DFT results

[DFT (r2SCAN)] hexagonal CuMg2 (P6222): volume of the conventional unit cell (18 atoms) = 318.2 Å³, volume per atom = 17.68 Å³
[r2SCAN+U] monoclinic CrNa2Cl4 (P21/c): unit-cell volume (Z = 2) = 315.6 Å³
[DFT-PBEsol] tetragonal AlTl4AgSe8 (P-42m): unit cell volume (Z = 1) = 395.0 Å³
[r2SCAN+U] tetragonal WMnLiF6 (P-421m): volume of the conventional unit cell (18 atoms) = 226.1 Å³
[DFT (r2SCAN)] rutile-type CoO2: cell volume = 51.12 Å³, number of formula units Z = 2
[DFT-PBEsol] beta-quartz SiO2: cell volume (Z = 3) = 124.5 Å³
[DFT-PBEsol] orthorhombic CaCl2 (Pnnm): unit-cell volume (6 atoms) = 164.0 Å³
[DFT (r2SCAN)] griceite (LiF): volume of the unit cell (Z = 4) = 62.79 Å³